First-principles data

r²SCAN predicts that tetragonal Mg4In4Ga (I4/mmm, No. 139) has a reflectivity at 450 nm of 88 %, a reflectivity at 550 nm of 88 %, a reflectivity at 633 nm of 86 % and a reflectivity at 650 nm of 85 %.
r²SCAN gives HfFeC (P-62m) a reflectivity at 450 nm of 44 %, a reflectivity at 550 nm of 44 %, a reflectivity at 633 nm of 45 % and a reflectivity at 650 nm of 45 %.
r²SCAN predicts that trigonal Sr2Pd9Sn4 (P-3m1, No. 164) has a reflectivity at 450 nm of 43 %, a reflectivity at 550 nm of 52 %, a reflectivity at 633 nm of 63 % and a reflectivity at 650 nm of 65 %.
r²SCAN predicts that LaPdO3 (R-3c) has a reflectivity at 450 nm of 18 %, a reflectivity at 550 nm of 33 %, a reflectivity at 633 nm of 38 % and a reflectivity at 650 nm of 39 %.
r²SCAN predicts that cubic Y3SnB (Pm-3m, No. 221) has a reflectivity at 450 nm of 40 %, a reflectivity at 550 nm of 43 %, a reflectivity at 633 nm of 47 % and a reflectivity at 650 nm of 47 %.
r²SCAN predicts that tetragonal Sr2PdAu4Ge3 (P-4m2, No. 115) has a reflectivity at 450 nm of 58 %, a reflectivity at 550 nm of 52 %, a reflectivity at 633 nm of 52 % and a reflectivity at 650 nm of 51 %.
r²SCAN predicts that cubic TaMnRuGa (F-43m, No. 216) has a reflectivity at 450 nm of 44 %, a reflectivity at 550 nm of 50 %, a reflectivity at 633 nm of 49 % and a reflectivity at 650 nm of 49 %.
r²SCAN gives tetragonal Y3Rh4In (P4/mmm, No. 123) a reflectivity at 450 nm of 37 %, a reflectivity at 550 nm of 46 %, a reflectivity at 633 nm of 53 % and a reflectivity at 650 nm of 53 %.
r²SCAN gives tetragonal SrLa2MgRu (P4/mmm, No. 123) a reflectivity at 450 nm of 46 %, a reflectivity at 550 nm of 52 %, a reflectivity at 633 nm of 57 % and a reflectivity at 650 nm of 58 %.
r²SCAN gives tetragonal Sc4NiAg3 (P4/mmm, No. 123) a reflectivity at 450 nm of 36 %, a reflectivity at 550 nm of 34 %, a reflectivity at 633 nm of 42 % and a reflectivity at 650 nm of 45 %.
r²SCAN gives Mg2Rh3Zn (Cmmm) a reflectivity at 450 nm of 50 %, a reflectivity at 550 nm of 50 %, a reflectivity at 633 nm of 53 % and a reflectivity at 650 nm of 55 %.
r²SCAN gives tetragonal Au2Bi (I4/mmm, No. 139) a reflectivity at 450 nm of 70 %, a reflectivity at 550 nm of 78 %, a reflectivity at 633 nm of 74 % and a reflectivity at 650 nm of 72 %.
r²SCAN+rVV10 predicts that monoclinic bismuth phosphide (C2/m, No. 12) has a reflectivity at 450 nm of 50 %, a reflectivity at 550 nm of 53 %, a reflectivity at 633 nm of 55 % and a reflectivity at 650 nm of 55 %.
r²SCAN gives rhombohedral Sr2Pd3Sb (R-3m, No. 166) a reflectivity at 450 nm of 48 %, a reflectivity at 550 nm of 54 %, a reflectivity at 633 nm of 53 % and a reflectivity at 650 nm of 52 %.
r²SCAN+rVV10 predicts that monoclinic La6CSe3S2 (C2/m, No. 12) has a reflectivity at 450 nm of 17 %, a reflectivity at 550 nm of 13 %, a reflectivity at 633 nm of 18 % and a reflectivity at 650 nm of 19 %.
r²SCAN gives Ca7Mg (I4/mmm) a reflectivity at 450 nm of 68 %, a reflectivity at 550 nm of 77 %, a reflectivity at 633 nm of 79 % and a reflectivity at 650 nm of 79 %.
r²SCAN gives half-Heusler ZrNiSb a reflectivity at 450 nm of 46 %, a reflectivity at 550 nm of 42 %, a reflectivity at 633 nm of 35 % and a reflectivity at 650 nm of 34 %.
r²SCAN predicts that rhombohedral Mg3HfRh4 (R-3m, No. 166) has a reflectivity at 450 nm of 49 %, a reflectivity at 550 nm of 50 %, a reflectivity at 633 nm of 59 % and a reflectivity at 650 nm of 60 %.
r²SCAN gives rhombohedral ScZr4Pt5Sn5 (R3m, No. 160) a reflectivity at 450 nm of 55 %, a reflectivity at 550 nm of 50 %, a reflectivity at 633 nm of 44 % and a reflectivity at 650 nm of 43 %.
r²SCAN gives orthorhombic ordered YSn0.5Si0.5 (Amm2, No. 38) a reflectivity at 450 nm of 46 %, a reflectivity at 550 nm of 42 %, a reflectivity at 633 nm of 40 % and a reflectivity at 650 nm of 40 %.
r²SCAN predicts that monoclinic Sc6PTe3Se2 (C2/m, No. 12) has a reflectivity at 450 nm of 25 %, a reflectivity at 550 nm of 25 %, a reflectivity at 633 nm of 33 % and a reflectivity at 650 nm of 35 %.
r²SCAN predicts that WPd9Cu2 (P4/mmm) has a reflectivity at 450 nm of 61 %, a reflectivity at 550 nm of 63 %, a reflectivity at 633 nm of 67 % and a reflectivity at 650 nm of 67 %.
r²SCAN gives rhombohedral Ta3V8Al (R3m, No. 160) a reflectivity at 450 nm of 59 %, a reflectivity at 550 nm of 59 %, a reflectivity at 633 nm of 59 % and a reflectivity at 650 nm of 59 %.
r²SCAN gives orthorhombic Ca2CuAl2 (Immm, No. 71) a reflectivity at 450 nm of 56 %, a reflectivity at 550 nm of 55 %, a reflectivity at 633 nm of 65 % and a reflectivity at 650 nm of 66 %.
r²SCAN gives orthorhombic La3Ag2In9 (Immm, No. 71) a reflectivity at 450 nm of 58 %, a reflectivity at 550 nm of 58 %, a reflectivity at 633 nm of 59 % and a reflectivity at 650 nm of 59 %.
r²SCAN gives tetragonal Sc2IrPt3Ge4 (P-4m2, No. 115) a reflectivity at 450 nm of 46 %, a reflectivity at 550 nm of 52 %, a reflectivity at 633 nm of 52 % and a reflectivity at 650 nm of 53 %.
r²SCAN predicts that rhombohedral PdZr3S6 (R-3, No. 148) has a reflectivity at 450 nm of 30 %, a reflectivity at 550 nm of 29 %, a reflectivity at 633 nm of 28 % and a reflectivity at 650 nm of 30 %.
r²SCAN predicts that monoclinic Ag5AsS5 (C2/m, No. 12) has a reflectivity at 450 nm of 34 %, a reflectivity at 550 nm of 38 %, a reflectivity at 633 nm of 30 % and a reflectivity at 650 nm of 31 %.
r²SCAN gives Cu2Ag3Au8 (P2/m) a reflectivity at 450 nm of 51 %, a reflectivity at 550 nm of 66 %, a reflectivity at 633 nm of 81 % and a reflectivity at 650 nm of 83 %.
r²SCAN gives tetragonal LaCu2Al2 (I4/mmm, No. 139) a reflectivity at 450 nm of 52 %, a reflectivity at 550 nm of 43 %, a reflectivity at 633 nm of 54 % and a reflectivity at 650 nm of 57 %.
r²SCAN gives tetragonal HfZr2InB (P4/mmm, No. 123) a reflectivity at 450 nm of 63 %, a reflectivity at 550 nm of 49 %, a reflectivity at 633 nm of 48 % and a reflectivity at 650 nm of 48 %.
r²SCAN predicts that tetragonal Mg2Rh2AgZn5 (P4/mbm, No. 127) has a reflectivity at 450 nm of 47 %, a reflectivity at 550 nm of 57 %, a reflectivity at 633 nm of 67 % and a reflectivity at 650 nm of 68 %.